According to HSE06 hybrid DFT, BeSiAsP (Cc) has a computed band gap of 1.69 eV.
At the r2SCAN meta-GGA level, Mo<sub>2</sub>CuBiO<sub>8</sub> (P1) shows a distance to the next valence band of 0.56 eV.
According to r2SCAN with spin–orbit coupling, antimony selenide (Fdd2) (remark: The undoped crystal's own electrons and holes change the coefficient by 10 μV/K or more up to 10¹⁸ per cm³ at 300 K, up to 10¹⁹ at 600 K and up to 10²⁰ at 900 K, and the second set's often at heavier doping and lower temperature too. Those values, of which some even have their sign reversed, hang on the gap, and on giving electrons and holes the same relaxation time. r2SCAN usually makes a gap too narrow. HSE06 gives these bands a gap of 0.39 eV) has a undoped Seebeck coefficient (a, 300 K) of -55 μV/K, a undoped Seebeck coefficient (a, 600 K) of -68 μV/K, a undoped Seebeck coefficient (a, 900 K) of -99 μV/K, a undoped Seebeck coefficient (b, 300 K) of -25 μV/K, a undoped Seebeck coefficient (b, 600 K) of -17 μV/K and a undoped Seebeck coefficient (b, 900 K) of -25 μV/K.
According to SevenNet-0 (machine-learned potential), RuCaSr<sub>2</sub>O<sub>6</sub> (I4/m) has a lowest optical phonon at the zone centre (negative if imaginary) of -79.72 cm⁻¹.
At the Boltzmann equation in PET-MAD, on a structure that the potential relaxed and DFT didn't level, yttrium oxysulfide (P-3m1) (temperature: 300, grain: 20) shows a share of the lattice thermal conductivity that is tunnelling between modes at 300 K by the Boltzmann equation in a learned potential of 0.92 %, a share of the heat-carrying phonons' scattering that is by four-phonon collisions at 300 K by the Boltzmann equation in a learned potential of 3.9 %, a free path beyond which half of the heat is carried at 300 K by the Boltzmann equation in a learned potential of 42.7 nm, a lattice thermal conductivity along a at 300 K by the Boltzmann equation in a learned potential of 15.48 W/(m K), a lattice thermal conductivity along b at 300 K by the Boltzmann equation in a learned potential of 15.48 W/(m K) and a lattice thermal conductivity along c at 300 K by the Boltzmann equation in a learned potential of 10.92 W/(m K).
According to r2SCAN meta-GGA, VULiO<sub>6</sub> (P-1) has a hole mass (at 24° from [11−1]) of 2.7 m_e, a hole mass (at 17° from [1−10]) of 3.1 m_e and a hole mass (at 2° from [011]) of 7.2 m_e.
At the r2SCAN meta-GGA level, SrAlO<sub>4</sub>B (Pccn) shows a volume of 13.7 Å³/atom.
According to r2SCAN meta-GGA, Ga<sub>7</sub>ZnAg<sub>3</sub> (C2/m) has an interband ε2 (3 eV) of 10 and an interband ε2 (5 eV) of 3.6.